{"formula": "trigonal HfWCrC3", "sg": "P3m1", "xc": "PET-OMat-S (machine-learned potential)", "conventional cell volume (Z = 1) [Å³]": 63.05}
{"formula": "Ni3CuGa2", "sg": "P-3m1", "xc": "DFT-r2SCAN", "volume of the conventional unit cell [Å³]": 138.4, "number of atoms in the cell": 12}
{"formula": "Na4Ta3NbO12", "sg": "Im-3m", "xc": "SevenNet-0 (machine-learned potential)", "volume of the unit cell [Å³]": 507.7, "number of formula units Z": 2}
{"formula": "orthorhombic La6In2SnGe", "sg": "F222", "xc": "DFT-HSE06", "volume of the unit cell [Å³]": 1255, "number of formula units Z": 4}
{"formula": "ZnAl2O4 spinel", "sg": "Fd-3m", "xc": "MACE-MPA-0 (machine-learned potential)", "cell volume V [Å³]": 547.0, "number of formula units Z": 8}
{"formula": "monoclinic In2PbCl2Br2", "sg": "C2/m", "xc": "rVV10", "cell volume V (Z = 2) [Å³]": 468.5}
{"formula": "orthorhombic TiMoGe2Si2", "sg": "F222", "xc": "DFT-PBE", "unit cell volume (24 atoms) [Å³]": 356.3, "volume per atom [Å³]": 14.84}
{"formula": "CAl4Cl6O", "sg": "R3m", "xc": "HSE06+D3", "cell volume V (hexagonal axes) [Å³]": 985.8, "number of formula units Z": 3}